formula & symmetry & method & static k value \\
\hline
ZrTi2O6 & Cm & DFT-r2SCAN & 34.4 \\